According to r²SCAN, tetragonal Co<sub>2</sub>WAl [P4/mmm] has an energy above the convex hull of 65 meV per atom, a cohesive energy per atom of 5.46 eV per atom, an electronic DOS g(E<sub>F</sub>) of 0.30 per eV per atom, an unrenormalised electronic heat capacity coefficient of 2.84 mJ/(mol K²), a calculated density of 11.02 g cm⁻³ and a formation energy E<sub>f</sub> calculated with spin–orbit coupling (SOC) of -0.197 eV per atom.
According to r²SCAN, hexagonal Pd<sub>2</sub>HfGa [P6<sub>3</sub>/mmc] has an energy above the convex hull of 15 meV per atom, a cohesive energy per atom of 5.11 eV per atom, an electronic DOS g(E<sub>F</sub>) of 0.54 per eV per atom, an unrenormalised electronic heat capacity coefficient of 5.04 mJ/(mol K²), a calculated density of 11.38 g cm⁻³ and a formation energy E<sub>f</sub> calculated with spin–orbit coupling (SOC) of -0.763 eV per atom.
As measured, CePO4 (monoclinic, P21/c) has a standard entropy of 115 J/(mol K). At the r2SCAN+U level, rhabdophane-type CePO<sub>4</sub> shows a vibrational entropy at 50 K of 9.0 J/(mol K), a vibrational entropy at 100 K of 32.4 J/(mol K), a vibrational entropy at 200 K of 77.4 J/(mol K), a vibrational entropy at 298 K of 114.0 J/(mol K), a vibrational entropy at 600 K of 196.2 J/(mol K) and a vibrational entropy at 1000 K of 266.4 J/(mol K).
At the r2SCAN+rVV10 level, Se<sub>73</sub>Si<sub>16</sub>Te<sub>11</sub> glass (remark: a learned potential made the glass) shows a S<sub>vib</sub>(300 K) of 4.91 k_B per atom and a zero point energy E<sub>ZP</sub> of 30.6 meV per atom.
According to r²SCAN, orthorhombic Mg<sub>2</sub>Pd<sub>5</sub>Au [Pbam] has an energy above the convex hull of 11 meV per atom, a cohesive energy per atom of 3.91 eV per atom, an electronic DOS g(E<sub>F</sub>) of 0.73 per eV per atom, an unrenormalised electronic heat capacity coefficient of 13.68 mJ/(mol K²), a calculated density of 10.4 g cm⁻³ and a formation energy E<sub>f</sub> calculated with spin–orbit coupling (SOC) of -0.496 eV per atom.
At the r²SCAN level, tetragonal Ta<sub>2</sub>NiIr [I4/mmm] shows an energy above the convex hull of 104 meV per atom, a cohesive energy per atom of 7.34 eV per atom, an electronic DOS g(E<sub>F</sub>) of 0.63 per eV per atom, an unrenormalised electronic heat capacity coefficient of 6.00 mJ/(mol K²), a calculated density of 16.99 g cm⁻³ and a formation energy E<sub>f</sub> calculated with spin–orbit coupling (SOC) of -0.425 eV per atom.
At the r²SCAN level, monoclinic Zr<sub>3</sub>Co<sub>2</sub> [C2/m] shows an energy above the convex hull of 63 meV per atom, a cohesive energy per atom of 5.50 eV per atom, an electronic DOS g(E<sub>F</sub>) of 0.73 per eV per atom, an unrenormalised electronic heat capacity coefficient of 8.60 mJ/(mol K²) and a calculated density of 7.24 g cm⁻³.
According to PET-MAD, harmonic, at constant volume, on a structure that the potential relaxed and DFT didn't, orthorhombic CaZn<sub>3</sub>S<sub>4</sub> [Pmn2<sub>1</sub>] has a lattice specific heat C<sub>v</sub> at 298 K (harmonic phonons, ML potential) of 181.6 J/(mol K).